Computed values

r2SCAN with HSE06 band edges gives germanium replacing phosphorus (Ge_{P}) in red ZnP₂ (8b position, fractional coordinates 0.18, 0.7, 0.44) a zero-phonon line energy E_ZPL for capture of an electron by the defect with charge 0 of 1.28 eV, a relaxation energy E_rel (electron capture, initial charge 0) of 0.17 eV, a mean phonon energy ħω for electron capture at q = 0 of 28 meV, a HR factor S, lower limit (e⁻ capture, charge state 0) of 6.1, a classical barrier for nonradiative electron capture in the 0 charge state of 1.83 eV and an emission maximum assuming radiative electron capture by a center of charge 0 of 1.11 eV.